First-principles data

## Ge₃Sb₂O₉ [P6₃/m], Sn at the Sb position
hybrid DFT (HSE06) results
transition level above valence band (+1/0): 1.01 eV
transition level below conduction band (+1/0): 3.47 eV
transition level above valence band (0/-1): 1.75 eV
transition level below conduction band (0/-1): 2.72 eV

## Tl₂NiPt₃Se₆ [P3̄m1]
hybrid DFT (HSE06) results
calculated least direct gap: 0.40 eV
calculated band gap with spin-orbit coupling: 0.18 eV
calculated least direct gap with spin-orbit coupling: 0.33 eV

## CsAg₅F₈ [C2/m]
DFT (r2SCAN) results
calculated band gap: 0.0 eV

## MoO2 [Pnma]
DFT (r2SCAN) results
shear modulus: 126 GPa
Young's modulus: 316 GPa

## HfZrTi₂Se₈, two-dimensional (2D) nanosheet, uniaxially strained in-plane by +0.5%, normal to a shortest lattice vector
N12-SX results
calculated smallest direct gap: 0.641 eV

## Rh2TiIn [I4/mmm]
DFT (r2SCAN) results
interband ε2 (0.5 eV): 20
interband ε2 (0.75 eV): 17
interband ε2 (1 eV): 17
interband ε2 (1.25 eV): 18
interband ε2 (1.5 eV): 22
interband ε2 (2 eV): 25

## Sr₃LaBi₃ [Cc]
Boltzmann equation in r²SCAN+rVV10 results
share of the lattice thermal conductivity that is tunnelling between modes at 300 K by the Boltzmann equation in r2SCAN: 11.84 %
ratio of the best direction's lattice thermal conductivity to the worst's at 300 K by the Boltzmann equation in r2SCAN: 1.06
lattice thermal conductivity in its worst direction at 300 K by the Boltzmann equation in r2SCAN: 1.18 W/(m K)
mean width of the phonons, as a share of their frequency, at 300 K by the Boltzmann equation in r2SCAN: 1.59 %
mean lattice thermal conductivity at 300 K by the Boltzmann equation in r2SCAN: 1.21 W/(m K)

## K₄As₃ [Cmcm]
hybrid DFT (HSE06) results
calculated least direct gap: 0.63 eV